Computed values

With r²SCAN, we obtain for Co3Pt2O10H4 in P-1, triclinic a net magnetic moment of 0.00 μB per formula unit. Calculations on Mn10Ge3Si3 in P-62m with r²SCAN yield a net magnetic moment of 29.11 μB per formula unit. With HSE06, we obtain for ScLaLi2O4 in I-42m, tetragonal a net magnetic moment of 0.00 μB per formula unit. With optB88-vdW, we obtain for Sn3FeSr in I4mm, tetragonal a net magnetic moment of 1.50 μB per formula unit. Calculations on VCo3N in Pm-3m with PBE (remark: another spin order may be lower) yield a net magnetic moment of 4.79 μB per formula unit. With r²SCAN, we obtain for Cu2ZnTiS4 in P222 a net magnetic moment of 0.00 μB per formula unit. With r²SCAN, we obtain for Ti3MnFe2 in P4/mmm a net magnetic moment of 0.63 μB per formula unit. Calculations on GaNiRuMn in F-43m, cubic with HSE06 yield a net magnetic moment of 4.37 μB per formula unit. Calculations on RbCa2InCl6 in P21/m with HSE06+D3 yield a net magnetic moment of 0.00 μB per formula unit. Calculations on KNi2AlO6 in P-31m with PBEsol yield a net magnetic moment of 0.00 μB per formula unit. Calculations on Mo4In17S32 in Cmm2, orthorhombic with r²SCAN (remark: the magnetic order is undecided) yield a net magnetic moment of 1.00 μB per formula unit. Calculations on NaBCl4 in I41/a, tetragonal with r²SCAN yield a net magnetic moment of 0.00 μB per formula unit. With HSE06, we obtain for Ir2Al4O9 in P-3c1, trigonal a net magnetic moment of 0.00 μB per formula unit. Calculations on ZnMg15S16 in I-43m, cubic with r²SCAN yield a net magnetic moment of 0.00 μB per formula unit. Calculations on Mg5Se3S2 in I4/mmm, tetragonal with r²SCAN+rVV10 yield a net magnetic moment of 0.00 μB per formula unit. With r²SCAN, we obtain for Ce4B2N5 in C2/m, monoclinic a net magnetic moment of 0.00 μB per formula unit. Calculations on RhCo8Fe2 in C2/m, monoclinic with r²SCAN yield a net magnetic moment of 21.25 μB per formula unit. With MGGAC, we obtain for terbium diboride in P6/mmm, hexagonal (remark: other calculations of this phase find no net moment) a net magnetic moment of 6.42 μB per formula unit. Calculations on Pb6Cs5O9 in C2/m, monoclinic with r²SCAN yield a net magnetic moment of 0.00 μB per formula unit. With r²SCAN+U, we obtain for NbNi2Ba3O9 in R3m, rhombohedral a net magnetic moment of 3.0 μB per formula unit. Calculations on Heusler AlNbRu2 with r²SCAN yield a net magnetic moment of 0.00 μB per formula unit. Calculations on Ta3Ir in Pm-3n with r²SCAN yield a net magnetic moment of 0.00 μB per formula unit. Calculations on magnetoplumbite (lead hexaferrite) with HSE06+D3 (remark: D3 may have made this false) yield a net magnetic moment of 20.00 μB per formula unit. Calculations on MgSrH2F2 in Cmc21, orthorhombic with optB86b-vdW yield a net magnetic moment of 0.00 μB per formula unit. Calculations on AgLuS2 in I41md with r²SCAN yield a net magnetic moment of 0.00 μB per formula unit. With r²SCAN+rVV10, we obtain for In2Nb3TaC2 in P3m1, trigonal a net magnetic moment of 0.00 μB per formula unit. With r²SCAN, we obtain for Nb2ScZnN5 in P-1, triclinic a net magnetic moment of 0.00 μB per formula unit. Calculations on Mn2Ni2PdCu in I4mm with PBEsol (remark: another spin order may be lower) yield a net magnetic moment of 8.73 μB per formula unit. With r²SCAN0, we obtain for Pt7NiCa8F48 in R-3, rhombohedral a net magnetic moment of 0.00 μB per formula unit. With LDA+U, we obtain for sodium uranate(V) in Pm-3m, cubic (remark: another spin order may be lower) a net magnetic moment of 1.0 μB per formula unit. Calculations on MoNbSr2O6 in I4/m, tetragonal with r²SCAN+U yield a net magnetic moment of 0.00 μB per formula unit. Calculations on Mo6Li2Se3S3 in P-3, trigonal with r²SCAN+rVV10 yield a net magnetic moment of 0.00 μB per formula unit.